First-principles data

Pbca HfO2(010) on P63mc AlN(11-20); r²SCAN+rVV10 with HSE06 band edges; valence band offset (HfO2 relative to AlN): -0.97 eV; conduction band offset (HfO2 relative to AlN): -0.61 eV
cubic CdS (110) on AlInAs2 (112) [zincblende (110)], coincidence cell 2; DFT-HSE06 (remark: not checked against measurements); valence band offset (CdS relative to AlInAs2): -1.30 eV; conduction band offset (CdS relative to AlInAs2): -0.60 eV
Fm-3m Li2S(111) on Fm-3m HfO2(111); r²SCAN+rVV10 with HSE06 band edges; valence band offset (Li2S relative to HfO2): 2.29 eV; conduction band offset (Li2S relative to HfO2): 1.18 eV
Bi2TeO6 (110) on NaCl (100), coincidence cell 2; r²SCAN+rVV10 with HSE06 band edges; valence band offset (Bi2TeO6 relative to NaCl): 0.272 eV; conduction band offset (Bi2TeO6 relative to NaCl): -3.45 eV
AgInTe2 (001) on CdZnTe2 (001) [zincblende (100)], coincidence cell 4; DFT-HSE06 (remark: not checked against measurements); valence band offset (AgInTe2 relative to CdZnTe2): 0.28 eV; conduction band offset (AgInTe2 relative to CdZnTe2): -0.45 eV
AgInTe2 (001) on AgI (100), coincidence cell 2; r²SCAN+rVV10 (remark: not checked against measurements); valence band offset (AgInTe2 relative to AgI): 0.23 eV; conduction band offset (AgInTe2 relative to AgI): -0.93 eV
Pnma Sb2S3(100) on P-4m2 Si3Ge(112) [diamond structure (110)]; r²SCAN+rVV10 with HSE06 band edges; valence band offset (Sb2S3 relative to Si3Ge): -1.02 eV; conduction band offset (Sb2S3 relative to Si3Ge): -0.06 eV
Fd-3m MgAl2O4(110) on Pnma SrZrO3(001); r²SCAN+rVV10 with HSE06 band edges; valence band offset (MgAl2O4 relative to SrZrO3): -0.13 eV; conduction band offset (MgAl2O4 relative to SrZrO3): 1.83 eV
YAlO3 (001) on NdGaO3 (001), coincidence cell 2; r²SCAN+rVV10 with HSE06 band edges (remark: 4f levels left out); valence band offset (YAlO3 relative to NdGaO3): 0.0170 eV; conduction band offset (YAlO3 relative to NdGaO3): 1.70 eV
CdSnAs2 (110) on CuGaTe2 (110); r²SCAN+rVV10 with dielectric-dependent hybrid r²SCAN band edges (remark: not checked against measurements); valence band offset (CdSnAs2 relative to CuGaTe2): -0.19 eV; conduction band offset (CdSnAs2 relative to CuGaTe2): -1.14 eV
MgO (100) on hexagonal CuAlO2 (10-10); r²SCAN+rVV10 with HSE06 band edges; valence band offset (MgO relative to CuAlO2): -0.12 eV; conduction band offset (MgO relative to CuAlO2): 3.07 eV
CaSnF6 (01-12) on Xe (111); r²SCAN+rVV10 with HSE06 band edges; valence band offset (CaSnF6 relative to Xe): -3.47 eV; conduction band offset (CaSnF6 relative to Xe): -2.47 eV
BeSe (110) on CuAlS2 (110), coincidence cell 2; r²SCAN+rVV10 with dielectric-dependent hybrid r²SCAN band edges (remark: this method missed its lab check); valence band offset (BeSe relative to CuAlS2): -0.42 eV; conduction band offset (BeSe relative to CuAlS2): 0.05 eV
Sb2S3 (100) on MoO3 (100); r²SCAN+rVV10 with HSE06 band edges; valence band offset (Sb2S3 relative to MoO3): 2.87 eV; conduction band offset (Sb2S3 relative to MoO3): 1.45 eV
trigonal SiO2 (10-10) on Au2O3 (010); r²SCAN+rVV10 with HSE06 band edges; valence band offset (SiO2 relative to Au2O3): -1.28 eV; conduction band offset (SiO2 relative to Au2O3): 4.09 eV
Fm-3m Cs2PbCl6(111) on R-3m Bi2Te3(0001); r²SCAN+rVV10 with HSE06 band edges; valence band offset (Cs2PbCl6 relative to Bi2Te3): -2.15 eV; conduction band offset (Cs2PbCl6 relative to Bi2Te3): 0.0116 eV
InF3 (01-12) on Ga2AsP (100) [zincblende (110)]; r²SCAN+rVV10 with HSE06 band edges; valence band offset (InF3 relative to Ga2AsP): -5.17 eV; conduction band offset (InF3 relative to Ga2AsP): -0.497 eV
CaPdF6 (01-12) on ZnGeN2 (010); r²SCAN+rVV10 with HSE06 band edges; valence band offset (CaPdF6 relative to ZnGeN2): -2.13 eV; conduction band offset (CaPdF6 relative to ZnGeN2): -0.96 eV
InP (110) on Rb2Te (110); r²SCAN+rVV10 with HSE06 band edges; valence band offset (InP relative to Rb2Te): 0.43 eV; conduction band offset (InP relative to Rb2Te): -0.71 eV
ThS2 (100) on cubic GeTe (100); r²SCAN+rVV10 with HSE06 band edges; valence band offset (ThS2 relative to GeTe): -1.83 eV; conduction band offset (ThS2 relative to GeTe): -0.462 eV
t-ZrO2 (001) on Ta3I7 (001); r²SCAN+rVV10 with HSE06 band edges; valence band offset (ZrO2 relative to Ta3I7): -2.87 eV; conduction band offset (ZrO2 relative to Ta3I7): 1.58 eV
SrF2 (110) on ZnAl2Te4 (001), coincidence cell 3; r²SCAN+rVV10 with HSE06 band edges; valence band offset (SrF2 relative to ZnAl2Te4): -5.58 eV; conduction band offset (SrF2 relative to ZnAl2Te4): 1.29 eV
Cu2GeS3 (010) on La2Zr2O7 (110); r²SCAN+rVV10 with HSE06 band edges; valence band offset (Cu2GeS3 relative to La2Zr2O7): 2.20 eV; conduction band offset (Cu2GeS3 relative to La2Zr2O7): -2.12 eV
MnO2 (100) on BaSnO3 (100); r²SCAN+rVV10 with HSE06 band edges; valence band offset (MnO2 relative to BaSnO3): 0.166 eV; conduction band offset (MnO2 relative to BaSnO3): -0.644 eV
FeP2 (001) on RbLuSe2 (10-14); r²SCAN+rVV10 with HSE06 band edges; valence band offset (FeP2 relative to RbLuSe2): 0.58 eV; conduction band offset (FeP2 relative to RbLuSe2): -0.46 eV
CuBr (100) on ZnSe (100), coincidence cell 2; DFT-HSE06 (remark: not checked against measurements); valence band offset (CuBr relative to ZnSe): 0.90 eV; conduction band offset (CuBr relative to ZnSe): 0.73 eV
InOF (011) on LaP (100); r²SCAN+rVV10 with HSE06 band edges; valence band offset (InOF relative to LaP): -3.62 eV; conduction band offset (InOF relative to LaP): -0.55 eV
LiCoO2 (0001) on RbAgO (101); r²SCAN+rVV10 with HSE06 band edges; valence band offset (LiCoO2 relative to RbAgO): 0.27 eV; conduction band offset (LiCoO2 relative to RbAgO): 1.65 eV
HgCdTe2 (100) [zincblende (110)] on RaF2 (110); r²SCAN+rVV10 with HSE06 band edges; valence band offset (HgCdTe2 relative to RaF2): 4.35 eV; conduction band offset (HgCdTe2 relative to RaF2): -3.02 eV
YNiSb (100) on Ge (100); r²SCAN+rVV10 with HSE06 band edges; valence band offset (YNiSb relative to Ge): -0.144 eV; conduction band offset (YNiSb relative to Ge): -0.415 eV
Pnma SrH2(100) on I41/a BaWO4(112); r²SCAN+rVV10 with HSE06 band edges; valence band offset (SrH2 relative to BaWO4): 2.96 eV; conduction band offset (SrH2 relative to BaWO4): 0.96 eV
ZnGeAs2 (110) on GaAs (110); r²SCAN+rVV10 with HSE06 band edges; valence band offset (ZnGeAs2 relative to GaAs): 0.0882 eV; conduction band offset (ZnGeAs2 relative to GaAs): -0.196 eV